Computed values

intermetallic LaY₃Cu₄ [No. 123] by r²SCAN => unscreened plasma energy of free electrons 4.75 eV, lowest plasmon 11.95 eV, plasmonic quality −ε1/ε2 at 633 nm 0.33, sunlight absorbed by an opaque piece 40 %, daylight through a 10 nm film 44 %, width of hyperbolic range 0.00 eV
Ag₂In₂TeSe₃ [No. 5] by r2SCAN+rVV10 => energy above hull 8 meV/atom, cohesive energy 3.23 eV/atom, density 5.80 g/cm³, formation energy with spin-orbit coupling -0.446 eV/atom
TlTiSbO₆ [No. 149] by r²SCAN => electronic permittivity by r2SCAN 5.47
Na₃LiZr₂Se₆ (sodium lithium zirconium selenide) [No. 12] by HSE06 => calculated least direct gap 2.16 eV, calculated band gap with spin-orbit coupling 1.80 eV, calculated least direct gap with spin-orbit coupling 2.13 eV
Sr2Pd3Tl5 [Cmc21] by r²SCAN => net moment 0.00 μB per atom
Ga₃In₂SbN₃As₃ [No. 157] by MACE-MPA-0 (machine-learned potential) => energy of formation -0.01 eV per atom
Be2ZnSe2Te [I-4m2] by r²SCAN => hole mass (harmonic mean over directions) 0.326 m_e
Ba₃Ga₂N₄ (barium gallium nitride) [No. 52], hole-type charge carriers by r2SCAN+SOC => Seebeck coefficient at 300 K (doping 1e+18 per cm³) 676 μV/K, Seebeck coefficient at 300 K (doping 1e+19 per cm³) 478 μV/K, Seebeck coefficient at 300 K (doping 1e+20 per cm³) 282 μV/K, Seebeck coefficient at 300 K (doping 1e+21 per cm³) 105 μV/K
Zn₄Ge₅As₆Te [No. 216] by r²SCAN => volume 23.3 Å³ per atom
Dy₂Cu(SO₄)₂(TeO₃)₂ [No. 2] by r2SCAN+U => energy of formation -2.10 eV per atom
Ca₃Ge₂P₄ [No. 14], C-for-P substitution (C_P), site 4e at 0.04 0.69 0.22, in the growth that favours it most by r2SCAN with HSE06 band edges (remark: further charges may be stable) => formation energy with Fermi level at valence band top (charge +1) 2.89 eV, formation energy with Fermi level at valence band top (charge 0) 2.77 eV, formation energy with Fermi level at valence band top (charge -1) 2.92 eV
MgMn₂(BO₃)₂ [No. 148], at 600 K by r2SCAN+U => cubic forces at classical thermal displacements percent of harmonic 19, four phonon percent of heat carrying phonons scattering 26, tunnelling percent of conductivity 27
CsAg₂PuBr₆ (cesium silver plutonium bromide) [No. 2] by r2SCAN+U => energy above hull 30 meV/atom, density 4.71 g/cm³
BiNbO₄ (bismuth niobium oxide) [No. 15], +2% biaxial strain in the (001) plane, other dimensions held by HSE06+BSE => binding energy of the lowest direct exciton 0.347 eV, energy of the lowest bright exciton 3.665 eV, refractive index at 589 nm with excitons 2.592
KSmSeS [No. 160] by r2SCAN+rVV10 (remark: 4f levels left out) => energy above hull 5 meV/atom, density 4.44 g/cm³
Tl₂BaThBr₈ (thallium barium thorium bromide) [No. 47] by r2SCAN+rVV10 => calculated least direct gap 3.01 eV, calculated band gap with spin-orbit coupling 2.79 eV